DFT results

Within r²SCAN+SOC, the Ti-In-Al compound Ti₃In₂Al (P4/mmm) is found to have a unit-cell volume (6 atoms) of 107.8 Å³.
Within DFT-r2SCAN, the Fe-Co-Cu compound Fe₂CoCu (P4/mmm) is found to have a unit-cell volume (Z = 1) of 46.72 Å³ and a volume per atom of 11.68 Å³.
the Co-Rh-Pt-Ni compound Co₂Rh₃PtNi₂ (Cm) was studied in PET-OMat-S (machine-learned potential), where its unit-cell volume (Z = 2) equals 204.4 Å³ and its volume per atom equals 12.77 Å³.
Within PET-OMat-S (machine-learned potential), Ni2FeTaO6 (R3) is found to have a unit-cell volume (hexagonal axes, 30 atoms) of 322.9 Å³.